Simulation summary

HgAsP in R3m
functional: r²SCAN and r²SCAN+rVV10
remark: signs depend on the cell's orientation
electronic contribution to the Pockels coefficient r33: 2.32 pm/V
electronic contribution to the Pockels coefficient r22: 1.99 pm/V
electronic contribution to the Pockels coefficient r51: -1.42 pm/V
electronic contribution to the Pockels coefficient r13: -1.01 pm/V

triclinic Al2MgCa4Si3O14 in No. 1
functional: DFT (r2SCAN)
remark: signs depend on the cell's orientation
electronic contribution to the Pockels coefficient r53: 0.13 pm/V
electronic contribution to the Pockels coefficient r33: 0.09 pm/V
electronic contribution to the Pockels coefficient r31: 0.13 pm/V
electronic contribution to the Pockels coefficient r23: -0.04 pm/V
electronic contribution to the Pockels coefficient r12: 0.04 pm/V
electronic contribution to the Pockels coefficient r43: -0.08 pm/V